First-principles data

Task: estimate the r2SCAN+rVV10 with HSE06 band edges result for Se vacancy in As2Se3 (space group P-1) (site 2i at 0.32 0.78 0.89, in the growth that favours it most) (remark: further charges may be stable; From another starting structure this defect rearranged the whole cell, so a lower form exists, its energies are upper limits, and its levels may be wrong).
Answer: formation energy E_f of the defect with charge +1 for a Fermi level at the top of the valence band 1.11 eV and formation energy E_f of the defect with charge 0 for a Fermi level at the top of the valence band 0.75 eV

Task: estimate the HSE06 + spin-orbit coupling result for In0.6875Ga0.3125As0.3125P0.6875/Al0.5625Ga0.4375As on GaAs(001).
Answer: barrier height for electrons going from the first layer to the second layer 0.512 eV, barrier height for holes going from the first layer to the second layer 0.158 eV, calculated band gap E_g of the first layer 1.29 eV and calculated band gap E_g of the second layer 1.96 eV

Q: What does r2SCAN + spin-orbit coupling give for K3Br2Cl (space group P-3m1, no. 164)?
A: The SOC-induced valence-band spin splitting is 0.00 meV, the linear-in-k valence-band spin-splitting parameter is 0.00 eV Å, the conduction-band spin splitting is 0.00 meV and the conduction-band spin-splitting constant α is 0.00 eV Å.

Q: What does r2SCAN give for intermetallic Sr3Pt2Al9 (space group Immm, no. 71)?
A: The N(E_F) including spin-orbit coupling is 0.39 per eV per atom.